copper(II) oxide in P42/mmc, no. 131 / r2SCAN meta-GGA / electronic DOS in a window of about ±0.2 eV centered on the Fermi energy 0.554 states/eV per atom / Fermi-surface average of v_F 2.952 10⁵ m/s / direction-averaged ω_p 3.669 eV / ω_p (basal plane) 3.057 eV / Drude plasma energy ħω_p along the c axis 4.657 eV / mean ρ_0 × λ over crystal directions 12.10 10⁻¹⁶ Ω m²
Sr2PdAl in R3m, no. 160 / HSE06 hybrid DFT / electronic DOS in a window of about ±0.2 eV centered on the Fermi energy 0.678 states/eV per atom / Fermi-surface average of v_F 4.969 10⁵ m/s
Sc4NbGa3 in I4/mmm, no. 139 / DFT (PBEsol) / electronic DOS in a window of about ±0.2 eV centered on the Fermi energy 1.093 states/eV per atom
tetragonal dichromium boride / DFT-LDA / electronic DOS in a window of about ±0.2 eV centered on the Fermi energy 0.856 states/eV per atom
Al5N3PAs in R3m, no. 160, at 15 GPa / DFT-LDA / electronic DOS in a window of about ±0.2 eV centered on the Fermi energy 0.161 states/eV per atom
Nb4V2Mo3 in P-3m1, no. 164 / r2SCAN meta-GGA / electronic DOS in a window of about ±0.2 eV centered on the Fermi energy 1.029 states/eV per atom
Ca2Au3Ga in Pmm2, no. 25 / HSE06 hybrid DFT (remark: doubtful) / electronic DOS in a window of about ±0.2 eV centered on the Fermi energy 0.435 states/eV per atom
Ba6CaMg in I4/mmm, no. 139 / DFT-LDA / electronic DOS in a window of about ±0.2 eV centered on the Fermi energy 1.225 states/eV per atom
NbAu5 in Cmmm, no. 65, uniaxial strain ε = -1.6% along [001] / DFT (PBEsol) / electronic DOS in a window of about ±0.2 eV centered on the Fermi energy 0.848 states/eV per atom / strain energy 0.588 meV atom⁻¹ / uniaxial stress (tension positive) -0.853 GPa
Sc2Ru3Ir in R-3m, on the lattice of Sc2Fe3Ir / DFT-LDA / electronic DOS in a window of about ±0.2 eV centered on the Fermi energy 0.743 states/eV per atom
CaFe2BiO6 in R3, no. 146, NSP calculation / MS-B86bl / electronic DOS in a window of about ±0.2 eV centered on the Fermi energy 1.265 states/eV per atom
LaAgCu in C2/m / r2SCAN+SOC / electronic DOS in a window of about ±0.2 eV centered on the Fermi energy 0.638 states/eV per atom
Zr2TiN(11-20) surface in P63/mmc, no. 194, thickness t = 6.3 Å / HISS / electronic DOS in a window of about ±0.2 eV centered on the Fermi energy 0.689 states/eV per atom
La3AgAl3Ge2(10-10) surface in P-62m, no. 189, thickness t = 12.6 Å / HSE03 / electronic DOS in a window of about ±0.2 eV centered on the Fermi energy 0.382 states/eV per atom
Ta2NbAl2(100) surface in P4/mbm, no. 127, thickness t = 13.9 Å / HSE06 hybrid DFT / electronic DOS in a window of about ±0.2 eV centered on the Fermi energy 0.444 states/eV per atom
Ni3Au2CuSn2 in Pm, no. 6 / r2SCAN meta-GGA / electronic DOS in a window of about ±0.2 eV centered on the Fermi energy 0.522 states/eV per atom
Sc4PdNi2Cu in R-3m, no. 166 / vdW-DF-C09 / electronic DOS in a window of about ±0.2 eV centered on the Fermi energy 0.655 states/eV per atom
Ta2MoGe2Si4 in C2, no. 5, at 6 GPa / LAK / electronic DOS in a window of about ±0.2 eV centered on the Fermi energy 0.277 states/eV per atom
WV2C2 in R-3m, no. 166 / DFT (PBEsol) / electronic DOS in a window of about ±0.2 eV centered on the Fermi energy 0.720 states/eV per atom / G_VRH 142.4 GPa / isotropic Young's modulus in the Voigt–Reuss–Hill (VRH) scheme 362.8 GPa / elastic stiffness coefficient c11 507.3 GPa / elastic stiffness coefficient c12 127.5 GPa / elastic stiffness coefficient c13 174.9 GPa
RuIr in P-6m2, no. 187 / r2SCAN meta-GGA / electronic DOS in a window of about ±0.2 eV centered on the Fermi energy 0.860 states/eV per atom / Fermi-surface average of v_F 5.694 10⁵ m/s / direction-averaged ω_p 8.243 eV / ω_p (basal plane) 8.288 eV / Drude plasma energy ħω_p along the c axis 8.152 eV / mean ρ_0 × λ over crystal directions 4.987 10⁻¹⁶ Ω m²
FePtNi4 in C2/m, no. 12 / DFT (PBEsol) / electronic DOS in a window of about ±0.2 eV centered on the Fermi energy 0.843 states/eV per atom / spin polarization P close to the Fermi level -56.18 % / maximum site-projected spin moment 2.820 Bohr magnetons
MnCo2Zn4 in R-3m / WC / electronic DOS in a window of about ±0.2 eV centered on the Fermi energy 0.573 states/eV per atom / spin polarization P close to the Fermi level -2.20 % / maximum site-projected spin moment 3.096 Bohr magnetons
TaFe7 in Fm-3m, on the lattice of TaPd7 / DFT (PBEsol) / electronic DOS in a window of about ±0.2 eV centered on the Fermi energy 1.271 states/eV per atom / spin polarization P close to the Fermi level -86.61 % / maximum site-projected spin moment 2.967 Bohr magnetons
CsCl-type PdIn, under biaxial strain of +3% in the (111) plane / LAK / electronic DOS in a window of about ±0.2 eV centered on the Fermi energy 0.358 states/eV per atom / ⟨σ_∥⟩ (tension positive) 4.885 GPa